Calculated properties

We ran r²SCAN on Sr3AgSbO6 (space group R-3c) and found that its hole mass (in the ab plane) is 7.9 m_e and its hole mass (along c) is 2.5 m_e.
When Lu2PoO2 (space group I4/mmm) is calculated with r²SCAN, the hole mass (in the ab plane) is 0.23 m_e and the hole mass (along c) is 13 m_e.
When BaGa2I4 (space group C2/m) is calculated with r2SCAN+rVV10, the hole mass (at 22° from [10−1]) is 0.79 m_e, the hole mass (at 22° from [101]) is 2.7 m_e and the hole mass (along b) is 3.5 m_e.
When AgCu2F5 (space group Cmcm) is calculated with r²SCAN, the hole mass (along a) is 1.5 m_e.
We ran r2SCAN+rVV10 on FrCuBr2 (space group P42/m) and found that its hole mass (in the ab plane) is 27 m_e and its hole mass (along c) is 18 m_e.
We ran r²SCAN on YBi15O24 (space group Pm) and found that its hole mass (along b) is 3.2 m_e, its hole mass (at 9° from c) is 3.8 m_e and its hole mass (at 9° from the normal to the bc plane) is 5.6 m_e.
When Rb2BaCaCl6 (space group P21/c) is calculated with r2SCAN+rVV10, the hole mass (at 4° from the normal to the ab plane) is 5.3 m_e, the hole mass (along b) is 14 m_e and the hole mass (at 4° from a) is 18 m_e.
When Ca3Fe2O6 (space group I4/mmm) is calculated with r2SCAN+U, the hole mass (in the ab plane) is 0.92 m_e.
We ran r2SCAN+U+rVV10 on KCaMnCl6 (space group C2/c) and found that its hole mass (at 28° from a) is 7.2 m_e, its hole mass (along b) is 29 m_e and its hole mass (at 2° from [101]) is 33 m_e.
When FeOF (space group Pnma) is calculated with r2SCAN+U, the hole mass (along b) is 1.4 m_e and the hole mass (along a) is 10 m_e.
When CsNa2SbS4 (space group I-42m) is calculated with r2SCAN+rVV10, the hole mass (in the ab plane) is 3.0 m_e and the hole mass (along c) is 4.2 m_e.
When CsAu3Te2 (space group P-3m1) is calculated with r2SCAN+rVV10, the hole mass (in the ab plane) is 1.3 m_e and the hole mass (along c) is 0.87 m_e.